Computed values

The Mössbauer signal from 193Ir nuclei in W-Rh-Ir compound WRhIr2 [Amm2] was studied in r²SCAN, where its mean IS (vs. metallic Ir) equals 0.59 mm/s. amorphous Zn55In37Sn8 oxide was studied in r2SCAN with HSE06's shift (remark: a learned potential made the glass), where its index of refraction (n) for 633 nm light equals 2.134. Within r2SCAN+rVV10, Ag2HgI4 [I-4] is found to have an electron effective mass m* of 0.27 m0. Cs8AuI3Br4 [R-3m] was studied in r2SCAN+rVV10, where its EFG tensor eigenvalue V_zz for I equals -1.19 ×10²¹ V/m², its EFG asymmetry (I) equals 0.92, its I quadrupolar coupling constant C_Q (absolute value) equals 19.8 MHz and its highest nuclear quadrupole resonance frequency of iodine equals 5.29 MHz. L21 Ni2HfAl was studied in the Boltzmann equation for a metal (r2SCAN, scaled by Ziman's formula, with PBEsol's spin-orbit correction), where its Ziman resistivity ρ_e-ph at T = 77 K (r²SCAN plus SOC correction, if any) equals 7.37 μΩ-cm. the Nb-Pt-Co compound Nb2PtCo3 [R-3m] (uniaxial strain ∥ [1-100]: +2%) was studied in GGA-PBEsol, where its atomic volume equals 13 Å3/atom. Electron transport in Ba2GeS4 [P2_1/m] was studied in HSE06 + SOC, where its maximum PF/τ at 600 K equals 16 ×10¹⁰ W/(m K² s) and its maximum PF/τ at 900 K equals 24 ×10¹⁰ W/(m K² s). Within MS0, AlWN3 [P21/m] is found to have an orientationally averaged effective hole mass (harmonic average) of 1.085 m0. the Ba-Ca-Sn compound Ba3Ca4Sn4 [Immm] was studied in r²SCAN, where its shear elastic modulus equals 21.2 GPa, its tensile modulus equals 51.7 GPa, its Poisson's ratio equals 0.22, its theoretical density equals 4.31 g/cc, its modulus of hydrostatic compression equals 30.4 GPa and its universal anisotropy index A^U equals 0.51. Within r2SCAN+rVV10, Y4Te2SeS4 [C2/m] is found to have a constant-volume specific heat capacity at 298 K of 0.314 J/g·K. C15H14BrN3O4 [P2_1] was studied in r2SCAN+rVV10, where its electron effective mass m* equals 19.00 m0. A neutral Sb-on-Pd antisite in Pd2Sn4Sb [R-3m] (28-atom cell) was studied in GGA-PBEsol, where its electronic density of states near the Fermi level (within about 0.4 eV) equals 0.429 states/eV per atom. Within r2SCAN+rVV10, the scheelite-structured CaWO4(001)/W(110) interface is found to have an equilibrium interfacial distance d_0 of 1.68 Å. Within optB88-vdW, the Pd-Au-In compound PdAuIn4 [P4/mmm] is found to have a theoretical band gap of 0.0 eV. Pr2Sm2O4Se3 [Amm2] was studied in r²SCAN, where its number of electrons in occupied 4p states per Se atom equals 4.5 and its occupied Se 4p band center relative to the valence band maximum equals -2.21 eV. Within r2SCAN+rVV10, Y4P2Se [R-3m] is found to have a NN Y–P separation of 2.76 Å and a NN Y–Se separation of 2.93 Å.